r²SCAN predicts that SmBi2O4Cl [P4/mmm] has a static relative permittivity of 27.3.
r2SCAN+rVV10 gives C5H11KO8S [P21] a conduction-band effective mass along b of 0.98 m0, an effective electron mass at 19° to the a direction of 1.1 m0 and an electron effective mass in a direction tilted 19 degrees from the perpendicular to the ab plane of 1.5 m0.
HSE predicts that NaCuSe [Cmcm] (under 4 GPa pressure) has a calculated Eg^dir of 3.013 eV.
r2SCAN+rVV10 predicts that K2Cd2OSe2 [C2/m] (T/K = 300) has a κL of 1.2 W/(m·K), a lattice thermal conductivity κ_pure of isotopically pure material of 1.3 W/(m·K), a lattice thermal conductivity including grain-boundary scattering (100 nm grains) of 0.96 W/(m·K), a phononic thermal diffusivity of 0.79 mm²/s, an isochoric heat capacity Cv of 1.59 MJ/(m³ K) and a heat-capacity-weighted phonon–phonon linewidth in per cent of frequency of 5.4.